Simulation summary

Cr3SbO7 (space group R3m) by PBE+U → unit cell volume (hexagonal axes, 33 atoms) 441.2 Å³
MgSn3O4 (space group Amm2) by PET-OMat-S (machine-learned potential) (remark: doubtful: the cells may differ in a second way, such as a distortion that only some of them made, so their differences needn't come from the stated change) → volume of the conventional unit cell 266.8 Å³, number of formula units Z 2
zinc blende indium monophosphide (space group F-43m) by DFT-PBE → volume of the unit cell (8 atoms) 211.8 Å³, volume per atom 26.48 Å³
cubic ZnIn2S4 (space group Fd-3m) by DFT-PBEsol → cell volume (Z = 8) 1186 Å³
La6CuTe2 (space group P-62m) by r2SCAN+rVV10 → unit cell volume 277.9 Å³, number of formula units Z 1
Zr10ON10 (space group P3m1) by DFT-r2SCAN → unit cell volume 255.2 Å³, number of atoms in the cell 21, volume per atom 12.15 Å³
PtNiGeSi (space group Pmn21) by DFT-PBEsol → unit cell volume 112.8 Å³, number of atoms in the cell 8, volume per atom 14.10 Å³
rock-salt BaTe (space group Fm-3m) by AM05 → cell volume V (8 atoms) 342.7 Å³